Ga1 In1 O4 Zn1, neutral vacant oxygen site (on the site with bonds of Zn 1.98, In 2.15, In 2.17, In 2.17 Å), ordered crystalline, charge state 0 | RPA+ on r²SCAN's orbitals (remark: this method missed its lab check) | formation energy relative to ½ O₂(g) 4.62 eV
ordered Ni₃Ge₀.₅Si₀.₅ (space group P4/mmm) | r2SCAN | 450 nm reflectance 60 % | 550 nm reflectance 68 % | 633 nm reflectance 70 % | 650 nm reflectance 70 %
Ag2 Ga1 Zn1 (space group I-4m2) | MACE-MPA-0 (machine-learned potential) | lowest zone-center optical phonon frequency (negative if imaginary) 72.58 1/cm
CrIrPd2 (space group P4/mmm) | r2SCAN | mean atoms-in-molecules (AIM) basin volume for Cr 9.9 Å3 | mean atoms-in-molecules (AIM) basin volume for Ir 17.7 Å3 | mean atoms-in-molecules (AIM) basin volume for Pd 15.0 Å3
ordered CaSe₀.₈S₀.₂ (space group Immm) | r²SCAN+rVV10 | enthalpy of formation -2.4 eV/atom
Ge5 La2 Mn3 (space group Ibam) | r2SCAN | enthalpy of formation -0.5 eV/atom
H-terminated diamond(100) contacted by ZrSi | r2SCAN | interfacial energy 2.12 J m-2
Rb2UBr4F2 (space group C2/m) | r²SCAN+U | E above hull 28 meV/atom | D_calc 4.51 g cm⁻³
Na3 O4 Rb1 Sn1 (space group I4₁/a) | r2SCAN | E above hull 8 meV/atom | cohesive energy (E_coh) 3.77 eV/atom | D_calc 3.66 g cm⁻³ | spin-orbit-corrected formation energy per atom -1.699 eV/atom
CuInSnS₄ thiospinel (space group Imma) | r2SCAN | cell volume per atom 21 Å³ per atom
Rh4 Sn13 Sr3 (space group Pm-3n), 119Sn Mössbauer spectrum | r2SCAN | average isomer shift relative to CaSnO₃ or SnO₂ 2.24 mm/s
Ca1 Cl8 Li6 (space group Fm-3m) | r2SCAN | effective mass of electrons 0.94 m₀
Ba1 Mg5 Pd2 (space group Immm) | r2SCAN | imaginary part of the interband dielectric function at 3 eV 4.6 | imaginary part of the interband dielectric function at 5 eV 2.1
θ-Al2O3 (space group C2/m), Al vacancy | HSE06 (remark: v_Al(-3) may not be converged) | (2-/3-) triple acceptor level above the valence band 2.40 eV | (2-/3-) triple acceptor level below the conduction band 4.16 eV
P63mc CdS(11-20) on P63/mmc BN(0001) | r²SCAN+rVV10 with HSE06 band edges | band offset VBM(CdS) − VBM(BN) 0.26 eV | band offset CBM(CdS) − CBM(BN) -3.07 eV
Dy2 S3 (space group Pnma) | r2SCAN (remark: 4f levels left out) | E above hull 13 meV/atom | D_calc 6.52 g cm⁻³; vs experiment: density = 6.55 g/cm³ (orthorhombic)